Calculated properties

Within rVV10, GeSb2Te4 (R3m) (+1% axial strain in the [11-20] direction) is found to have a min. optical phonon freq. at Γ (imag. as negative) of 31.62 1/cm.